{"formula": "C7H8BNO2(001) surface", "sg": "P2_12_12_1", "case": "top layer H, then CH, H, H, CO, H, BO, C, HN and CH", "xc": "r2SCAN+rVV10", "half the trace of the surface stress tensor (tensile positive) [N/m]": 0.0}
{"formula": "ScSn3(110) surface", "sg": "Cmcm", "case": "top layer Sc, then Sn", "xc": "DFT (r2SCAN)", "half the trace of the surface stress tensor (tensile positive) [N/m]": 1.0}
{"formula": "TlAgSe(001) surface", "sg": "Pnma", "case": "top layer Tl, then Se", "xc": "DFT (r2SCAN)", "half the trace of the surface stress tensor (tensile positive) [N/m]": 0.3}
{"formula": "ScHf2Zr3N6(001) surface", "sg": "C2/m", "case": "top layer a half layer of Zr, then 3 N", "xc": "DFT (r2SCAN)", "half the trace of the surface stress tensor (tensile positive) [N/m]": 0.8}
{"formula": "IrP3O9(01-1) surface", "sg": "P-1", "case": "top layer O, then P", "xc": "DFT (r2SCAN)", "half the trace of the surface stress tensor (tensile positive) [N/m]": 0.3}
{"formula": "La2N2Se(31-1) surface", "sg": "C2/c", "case": "top layer N, then La", "xc": "DFT (r2SCAN)", "half the trace of the surface stress tensor (tensile positive) [N/m]": 1.3}
{"formula": "C16H12NiO12(102) surface", "sg": "P-1", "case": "top layer H, then a half layer of H, O, O and CO2", "xc": "r2SCAN+rVV10", "half the trace of the surface stress tensor (tensile positive) [N/m]": 0.5}
{"formula": "ScCrO4(110) surface", "sg": "I4_1/amd", "case": "top layer 2 O, then ScCr", "xc": "DFT (r2SCAN)", "half the trace of the surface stress tensor (tensile positive) [N/m]": 1.1}
{"formula": "V8Cr2Ir(010) surface", "sg": "C2/m", "case": "top layer V8Cr2Ir, then V8Cr2Ir", "xc": "DFT (r2SCAN)", "half the trace of the surface stress tensor (tensile positive) [N/m]": 2.9}
{"formula": "Ca9Ge3N2(0001) surface", "sg": "P-3m1", "case": "top layer Ge, then 3 Ca", "xc": "DFT (r2SCAN)", "half the trace of the surface stress tensor (tensile positive) [N/m]": 0.4}
{"formula": "BaMg2Ag4(100) surface", "sg": "I4/mmm", "case": "top layer 2 Ag, then BaMg2", "xc": "DFT (r2SCAN)", "half the trace of the surface stress tensor (tensile positive) [N/m]": 0.2}
{"formula": "W6Fe7", "sg": "R-3m", "case": "(10-11) surface, ending in half a plane of Fe over 2 Fe", "xc": "DFT (r2SCAN)", "half the trace of the surface stress tensor (tensile positive) [N/m]": 2.1}
{"formula": "CaPdIn2", "sg": "Cmcm", "case": "(010) surface, ending in Ca over 2 In", "xc": "DFT (r2SCAN)", "half the trace of the surface stress tensor (tensile positive) [N/m]": 0.4}
{"formula": "TiTe4(110) surface", "sg": "P4/mcc", "case": "top layer Te, then Te and Ti", "xc": "r2SCAN+rVV10", "half the trace of the surface stress tensor (tensile positive) [N/m]": -0.1}
{"formula": "GdCuAs2(100) surface", "sg": "P4/nmm", "case": "top layer GdCuAs2, then GdCuAs2", "xc": "DFT (r2SCAN)", "half the trace of the surface stress tensor (tensile positive) [N/m]": 0.1}
{"formula": "CaCu2GaF8(110) surface", "sg": "C2/m", "case": "top layer Cu, then F", "xc": "DFT (r2SCAN)", "half the trace of the surface stress tensor (tensile positive) [N/m]": -0.2}
{"formula": "La2GeS(101) surface", "sg": "I4_1/amd", "case": "top layer LaS, then LaGe", "xc": "r2SCAN+rVV10", "half the trace of the surface stress tensor (tensile positive) [N/m]": 0.3}
{"formula": "YNiAl2(100) surface", "sg": "Cmcm", "case": "top layer YNiAl2, then YNiAl2", "xc": "DFT (r2SCAN)", "half the trace of the surface stress tensor (tensile positive) [N/m]": 1.9}
{"formula": "BaSrAuO3(100) surface", "sg": "C2/m", "case": "top layer 2 O, then BaSr", "xc": "DFT (r2SCAN)", "half the trace of the surface stress tensor (tensile positive) [N/m]": 1.9}
{"formula": "AlCrTaO6", "sg": "P42nm", "case": "(110) surface, ending in 3 O over Al2Cr2Ta2O6", "xc": "DFT (r2SCAN)", "half the trace of the surface stress tensor (tensile positive) [N/m]": 1.4}
{"formula": "NiSc7Cl12", "sg": "R-3", "case": "(10-10) surface, ending in Cl over Cl, Cl, half a plane of Sc, ScCl, Cl, ScCl and NiSc", "xc": "DFT (r2SCAN)", "half the trace of the surface stress tensor (tensile positive) [N/m]": -0.1}
{"formula": "VFe4AlSi2(11-20) surface", "sg": "R-3m", "case": "top layer VFe4AlSi2, then VFe4AlSi2", "xc": "DFT (r2SCAN)", "half the trace of the surface stress tensor (tensile positive) [N/m]": 3.6}
{"formula": "NaCdSb(100) surface", "sg": "Pnma", "case": "top layer Na, then Cd", "xc": "r2SCAN+rVV10", "half the trace of the surface stress tensor (tensile positive) [N/m]": 0.4}
{"formula": "Sr3W2N6", "sg": "I4/mmm", "case": "(001) surface, ending in N over Sr", "xc": "DFT (r2SCAN)", "half the trace of the surface stress tensor (tensile positive) [N/m]": 0.6}
{"formula": "Ti6Ga2C", "sg": "Fm-3m", "case": "(111) surface, ending in Ti3Ga over C", "xc": "DFT (r2SCAN)", "half the trace of the surface stress tensor (tensile positive) [N/m]": 1.8}
{"formula": "ordered Sn0.5Ge0.5Te(0001) surface", "sg": "R-3m", "case": "top layer a half layer of Sn, then Te", "xc": "r2SCAN+rVV10", "half the trace of the surface stress tensor (tensile positive) [N/m]": 0.4}